- hexagonal Zr3RhPtAuZn3 in P-6, No. 174: r2SCAN Zr-site Vzz 4.07 ×10²¹ V/m², Zr-site field-gradient asymmetry parameter 0.52, Zr quadrupolar coupling magnitude 17.3 MHz, max. NQR freq. (Zr) 4.96 MHz, Rh-site Vzz 15.5 ×10²¹ V/m², Rh-site field-gradient asymmetry parameter 0.00
- monoclinic Rb3NaNp2Te6 in C2/m, No. 12: r²SCAN+rVV10 net magnetization 0.0 μB per atom
- BaV2O6 in C222: r2SCAN density 3.92 g/cc, energy above the convex hull of competing phases -12 meV per atom, energy of cohesion 6.00 eV per atom
- orthorhombic indium sesquioxide in Pbcn, No. 60, -3% biaxial strain in the (010) plane: r2SCAN lowest optical-branch frequency at the BZ center (negative for an imaginary mode) 98.63 1/cm